First-principles data

According to HSE06 hybrid DFT, La2(CN2)3 (space group R-3c) has a theoretical smallest direct gap of 5.00 eV and a theoretical fundamental gap including spin–orbit effects of 4.95 eV.
At the HSE06 hybrid DFT level, trigonal PrNdGeI2 (space group P3m1) (remark: 4f levels left out) shows a theoretical smallest direct gap of 0.69 eV.